DFT results

KCr<sub>3</sub>F<sub>9</sub> (No. 38) / r²SCAN+U / plasma frequency ω<sub>p</sub>: 1.89 eV / v<sub>F</sub>,rms: 4.42 ×10⁵ m/s / ρλ: 60.7 ×10⁻¹⁶ Ω m² / lowest Drude plasma frequency: 0.31 eV / largest principal value of ω<sub>p</sub>: 3.25 eV / resistivity–mean free path product along the best axis: 20.6 ×10⁻¹⁶ Ω m²
R-3m KHoS2(0001) on P63/mmc BN(0001) / r²SCAN+rVV10 / ideal work of separation (W<sub>sep</sub>): 0.193 J m-2 / minimum distance across the interface d<sub>min</sub>: 3.31 Å / interface dipole (ID): -0.0495 eV
Gd3InO6 (Ia-3) / r²SCAN+rVV10 / E<sub>form</sub>: -3.3 eV atom⁻¹
C<sub>5</sub>H<sub>8</sub>N<sub>4</sub>O<sub>4</sub> (No. 9) / r²SCAN+rVV10 / C 2p orbital occupancy per atom: 2.1 / band center ε_2p − E<sub>VBM</sub> of occupied C states: -6.07 eV / H 1s orbital occupancy per atom: 0.5 / band center ε_1s − E<sub>VBM</sub> of occupied H states: -6.88 eV / O 2p orbital occupancy per atom: 4.7 / band center ε_2p − E<sub>VBM</sub> of occupied O states: -3.06 eV